First-principles data

- intermetallic Zn$_{3}$In (space group R$\bar{3}$m): r2SCAN volume of the conventional unit cell (hexagonal axes) 211.7 Å³, number of formula units Z 3